crystal & space group & theory & result \\
\hline
PSbSnZn & I2$_1$2$_1$2$_1$ & r²SCAN & volume of the conventional unit cell (Z = 4) 429.0 Å³ \\
GeSn$_3$W$_2$ & Cm & PBEsol & volume of the conventional unit cell 218.1 Å³; number of formula units Z 2; volume per atom 18.18 Å³ \\
Ba$_2$FeO$_6$Re & P6$_3$mc & r²SCAN & volume of the conventional unit cell 274.0 Å³; number of atoms in the cell 20; volume per atom 13.70 Å³ \\
MoN$_2$Ta & R-3m & r²SCAN & volume of the conventional unit cell (hexagonal axes) 125.1 Å³; number of formula units Z 3 \\
Sr2ZnSn2OS6 & P-421m & HSE06 & volume of the conventional unit cell (Z = 2) 602.6 Å³; volume per atom 25.11 Å³ \\
CrP$_4$ & C2/c & vdW-DF-cx & volume of the conventional unit cell (Z = 4) 293.2 Å³ \\
CrHf$_2$In & P4/mmm & r²SCAN & volume of the conventional unit cell (4 atoms) 75.54 Å³; volume per atom 18.89 Å³ \\
BeCN$_2$ & P-4m2 & r²SCAN & volume of the conventional unit cell 24.24 Å³; number of atoms in the cell 4 \\